DFT results

Compound, Space group, Theory, Remark, Total spin moment per formula unit [μB]
Ag3Br6Gd, R-3, PBE+U, another spin order may be lower, 7.0
AlGa2Y, P-3m1, r2SCAN, -, 0.00
PtRh2S4, C2/m, r2SCAN+rVV10, -, 0.00
Ba2PdSi3, Fmmm, r2SCAN, -, 0.00
CrMn2AlC, P4/mmm, r2SCAN, -, 0.00
BrFSn, Cmcm, optB86b-vdW, -, 0.00
potassium ditelluride, P63/mmc, r2SCAN, -, 0.00
PtSc2, Pnma, PBE, -, 0.00